HSE06+BSE run on PtN₂O₂ (No. 166), at p = 1 GPa finished: energy of the first bright exciton = 3.296 eV, n_BSE(589 nm) = 2.436
HSE06+BSE run on C₄Cl₃CoO₄Si (No. 146), at p = 3 GPa finished: energy of the first bright exciton = 3.346 eV, n_BSE(589 nm) = 1.949
HSE06+BSE run on PtHfSSe₃ (No. 8) finished: energy of the first bright exciton = 1.599 eV
HSE06+BSE run on FeCdRbCsH₆ (No. 156), at the lattice parameters of CsRbMgFeH₆ finished: energy of the first bright exciton = 2.962 eV
HSE06+BSE run on RhSrKH₆ (No. 216) finished: energy of the first bright exciton = 3.443 eV, n_BSE(589 nm) = 2.120